First-principles data

crystal; space group; system; functional; remark; result
rhombohedral La₂YScO₆; R3, No. 146; Ti_La (site 2 of 2), 1 in every 6 substituted; HSE12; doubtful; calculated maximum bandgap in the neighbourhood of the Fermi energy 3.608 eV
orthorhombic Sr₃Zn₉Ga₂; Immm, No. 71; -; r2SCAN; -; "CIELAB lightness L* 86; redness (a*) -1; colour coordinate b* 1; C* (CIELAB color) 1"
rhombohedral Rb₄Y₃ScS₈; R3̄m, No. 166; -; r²SCAN+rVV10; -; "shortest Sc–S distance 2.66 Å; shortest Y–S distance 2.74 Å; shortest Rb–S distance 3.27 Å"
triclinic C₁₃H₁₀ClNO₃S; P1̄, No. 2; -; r²SCAN+rVV10 shifted to the HSE06 gap; -; "real part of the refractive index at 589 nm with the electric field 48° off the a axis 1.73; principal index of refraction at λ = 589 nm with vibration direction 30° from c 1.82; principal index of refraction at λ = 589 nm with vibration direction 60° from c 1.97"